Simulation summary

Calculations on NbGaO4 (space group No. 30) (calculated at 300 K) with r²SCAN yield a frequency below which heat is carried (50%) of 76 cm-1 and a frequency below which heat is carried (90%) of 290 cm-1.
Calculations on Y3O3Se (space group No. 148) (calculated at 600 K) with r²SCAN yield a frequency below which heat is carried (50%) of 70 cm-1 and a frequency below which heat is carried (90%) of 136 cm-1.
Calculations on MnAl2AsO8 (space group Cmmm) (at 600 K) with r2SCAN+U yield a frequency below which heat is carried (50%) of 124 cm-1 and a frequency below which heat is carried (90%) of 331 cm-1.
With r²SCAN, we obtain for rhombohedral NdOF (calculated at 300 K) a frequency below which heat is carried (50%) of 69 cm-1 and a frequency below which heat is carried (90%) of 171 cm-1.
With r2SCAN+rVV10, we obtain for In2Zn3Se6 (space group No. 146) (calculated at 600 K) a frequency below which heat is carried (50%) of 30 cm-1 and a frequency below which heat is carried (90%) of 58 cm-1.
With r²SCAN, we obtain for Zn3HgS4 (space group No. 31) (calculated at 300 K) a frequency below which heat is carried (50%) of 27 cm-1 and a frequency below which heat is carried (90%) of 120 cm-1.
With r²SCAN, we obtain for PtAc2RaO5 (space group No. 127) (calculated at 600 K) a frequency below which heat is carried (50%) of 64 cm-1 and a frequency below which heat is carried (90%) of 293 cm-1.
Calculations on In3O2F5 (space group No. 62) (calculated at 600 K) with r²SCAN yield a frequency below which heat is carried (50%) of 67 cm-1 and a frequency below which heat is carried (90%) of 212 cm-1.